First-principles data

KAlSe2 [R-3m] by DFT-PBEsol -> unit-cell volume (hexagonal axes) 281.6 Å³, number of atoms in the cell 12
Na₂Ga₂GeS₆ [#43] by DFT-r2SCAN -> unit-cell volume 2089 Å³, number of formula units Z 8, volume per atom 23.74 Å³
InBAl₂P₄ [#6] by PET-OMat-S+D3(BJ) (machine-learned potential) -> unit-cell volume 150.7 Å³, number of atoms in the cell 8
La₃MoO₆ [#148] by r2SCAN+U -> unit-cell volume (hexagonal axes, 60 atoms) 991.2 Å³
Hf₅Cr [#65] by PET-OMat-S (machine-learned potential) -> unit-cell volume 246.1 Å³, number of formula units Z 2
rock-salt sodium fluoride [#225] by DFT-PBE -> unit-cell volume 103.3 Å³, number of atoms in the cell 8
CsY₂F₇ [#65] by DFT-r2SCAN -> unit-cell volume (Z = 2) 328.2 Å³
Ta₃Mo₃N₄ [#38] by DFT-PBEsol -> unit-cell volume 227.8 Å³, number of atoms in the cell 20, volume per atom 11.39 Å³
CsGeSi₄B [#40] by DFT-r2SCAN -> unit-cell volume 566.7 Å³, number of atoms in the cell 28
Zr2AlSi [Amm2] by DFT-r2SCAN -> unit-cell volume (Z = 2) 150.2 Å³
CeZn₂ [#74] by DFT-PBE -> unit-cell volume (Z = 4) 251.9 Å³
Cs₂W₃Mo₃Se₃S₃ [#174] by r2SCAN+rVV10 -> unit-cell volume 343.3 Å³, number of formula units Z 1
Tl2Ga2Se3Te [P3m1] by SevenNet-0+D3(BJ) (machine-learned potential) -> unit-cell volume 232.1 Å³, number of formula units Z 1
Al₂B₂N₃P [#187] by r2SCAN+rVV10 -> unit-cell volume 122.4 Å³, number of atoms in the cell 8, volume per atom 15.30 Å³
ordered Y₂Sn₀.₇₅Ge₀.₂₅Te [#166] by r2SCAN+rVV10 -> unit-cell volume (hexagonal axes, 48 atoms) 1403 Å³
PtLi₃Sn₄ [#10] by PET-OMAD-S (machine-learned potential) (remark: doubtful: it relaxed to a cell whose proportions differ from the given one's by over 8%) -> unit-cell volume 164.8 Å³, number of formula units Z 1, volume per atom 20.60 Å³